Simulation summary

We ran HSE06+SOC on an In0.3125Ga0.6875As0.25Sb0.75/In0.25Al0.75As0.1875Sb0.8125 heterostructure, strained to GaSb (001) and found that its electron barrier from the first layer into the second is 0.823 eV, its hole barrier from the first layer into the second is 0.280 eV, its calculated first layer's gap is 0.313 eV and its calculated second layer's gap is 1.42 eV.

We ran r²SCAN+U on SrMgNiF6 (P-31c) (remark: without LO-TO splitting) and found that its highest zone-center phonon is 533 cm⁻¹.

When RbLiTl2Cl8 (R32) is calculated with r²SCAN+rVV10, the electron effective mass is 0.73 electron masses.

We ran r²SCAN+SOC on free holes in Sr5Si3 (I4/mcm) (remark: The undoped crystal's own electrons and holes change the coefficient by 10 μV/K or more up to 10²¹ per cm³ at 300 K, up to 10²¹ at 600 K and up to 10²¹ at 900 K, and the second set's often at heavier doping and lower temperature too. Those values hang on the overlap, and on giving electrons and holes the same relaxation time. r2SCAN can close a real gap. HSE06 gives these bands no gap) and found that its Seebeck coefficient at 900 K (doping 1e+18 per cm³) is 0 μV/K, its Seebeck coefficient at 900 K (doping 1e+19 per cm³) is 0 μV/K, its Seebeck coefficient at 900 K (doping 1e+20 per cm³) is 1 μV/K and its Seebeck coefficient at 900 K (doping 1e+21 per cm³) is 9 μV/K.

We ran DFT-PBEsol on the Mn2B5(21-30) surface (P63/mmc) (spin-restricted) and found that its surface energy is 3.49 J/m².

We ran HSE06+SOC on an AlGaN (Al fraction 0.1875)/AlGaN (Al fraction 0.0625) heterostructure, strained to Al0.1875Ga0.8125N (0001) (remark: this method failed a lab check: barrier for holes) and found that its hole barrier from the first layer into the second is -0.0930 eV.

When Y2MgAu3Zn4 (P-4m2) is calculated with DFT-r2SCAN, the field gradient Vzz (Y) is 6.25 ×10²¹ V/m², the field gradient's asymmetry (Y) is 0.44, the field gradient Vzz (Mg) is -0.44 ×10²¹ V/m², the field gradient's asymmetry (Mg) is 0.00, the quadrupole coupling size (Mg) is 2.14 MHz and the highest NQR line (Mg) is 0.642 MHz.

When LaRu2In2B (P4/mmm) is calculated with DFT-r2SCAN, the elastic constant (C11) is 287 GPa, the elastic constant (C12) is 74.9 GPa, the elastic constant (C13) is 66.6 GPa, the elastic constant (C33) is 205 GPa, the elastic constant (C44) is 71.9 GPa and the elastic constant (C66) is 94.3 GPa.

We ran GAM on TaTi2MoCo2 (Fmm2) and found that its density of states within about 0.2 eV of the Fermi level is 1.134 states/eV per atom.

We ran DFT-r2SCAN on CoPd2Pt9 (P4/mmm) and found that its states at Fermi level with spin-orbit coupling is 1.28 per eV per atom.

We ran DFT-r2SCAN on GdTiSbO6 (P312) and found that its field gradient Vzz (Gd) is -4.30 ×10²¹ V/m², its field gradient's asymmetry (Gd) is 0.00, its quadrupole coupling size (Gd) is 132 MHz, its highest NQR line (Gd) is 66.0 MHz, its field gradient Vzz (Ti) is 1.61 ×10²¹ V/m² and its field gradient's asymmetry (Ti) is 0.00.

When Cu5AuGa2Al4O12 (P2/m) is calculated with DFT-r2SCAN, the Young's modulus is 212 GPa.

When LiScSn2O6 (R3) (+1.2% uniaxial strain parallel to [0001]) is calculated with DFT-r2SCAN, the lowest optical phonon at the zone centre (negative if imaginary) is 168.2 cm⁻¹.

We ran r²SCAN shifted to the HSE06 gap on RbCuZrSe2S (Cmcm) and found that its refractive index at 589 nm (along a) is 3.47, its refractive index at 589 nm (along b) is 2.64 and its refractive index at 589 nm (along c) is 3.55.

When ZrS2 on Mo0.5W0.5Se2 is calculated with HSE06 with r²SCAN's spin-orbit shift, the calculated lower sheet's gap is 1.76 eV and the calculated upper sheet's gap is 1.98 eV.

We ran DFT-r2SCAN on FeCoAs (F-43m) and found that its formation energy is -0.15 eV per atom.

We ran r²SCAN0 on LiCu2AgCl4 (I-4) and found that its reflectance at 589 nm is 8.078 %, its refractive index at 589 nm is 1.794, its extinction coefficient at 589 nm is 0.000, its refractive index at 193 nm is 2.074 and its extinction coefficient at 193 nm is 0.090.

We ran r²SCAN+rVV10 on Cs3OAt (P63/mmc) and found that its mean Bader charge (Cs) is 0.74 e, its mean Bader charge (O) is -1.43 e and its mean Bader charge (At) is -0.79 e.

We ran DFT-r2SCAN on AgSn2 (I4/mmm) and found that its formation energy is 0.17 eV per atom.

When the SrPdSnGe2(001) surface (I4mm) (terminated by a half-occupied layer of Sr over Pd) is calculated with DFT-r2SCAN, the work function is 2.01 eV.

In the lab, Bi12SiO20 (I23) shows a longitudinal speed of sound of 3.83 km/s (298 K). We ran DFT-r2SCAN on Bi12SiO20 (I23) and found that its bulk over shear modulus is 1.83, its longitudinal sound speed is 3.25 km/s, its transverse sound speed is 1.83 km/s, its mean sound speed is 2.03 km/s, its Debye temperature is 238 K and its minimum lattice thermal conductivity is 0.59 W/(m K).

When Y4Ru3Ga (P4/mmm) is calculated with DFT-r2SCAN, the absorption of a small sphere in water (400 to 700 nm) is 18 μm²/μm³ and the absorption of a small sphere in water (700 to 1350 nm) is 6.4 μm²/μm³.

When Rh2InSn (P4/mmm) is calculated with PET-OMAD-S (machine-learned potential), the lowest optical phonon at the zone centre (negative if imaginary) is 102.8 cm⁻¹.

When In7Te10 (R32) is calculated with DFT-HSE06, the undoped conductivity over relaxation time (a, 900 K) is 0.00014 ×10¹⁸ per Ω m s and the undoped conductivity over relaxation time (c, 900 K) is 0.00020 ×10¹⁸ per Ω m s.